Simulation summary

Within r²SCAN+U, VSe2O6 in P4cc is found to have a nearest neighbours (V–O) of 1.61 Å and a nearest neighbours (Se–O) of 1.65 Å.

ZrSiC2 in P3m1 (biaxially strained by +2.4% in the (0001) plane) was studied in DFT-PBEsol, where its energy relative to the unstrained cell equals 9.102 meV/atom and its mean in-plane stress, positive in tension equals 4.652 GPa.